When CaIn<sub>2</sub>CdCl<sub>6</sub> in R3, no. 146 is calculated with PBEsol, the cell volume V (hexagonal axes) is 835.6 Å³ and the number of atoms in the cell is 30. We ran PBEsol on Sc<sub>3</sub>Au<sub>2</sub>Zn<sub>4</sub> in C2/m, no. 12 and found that its volume of the conventional unit cell (18 atoms) is 308.2 Å³.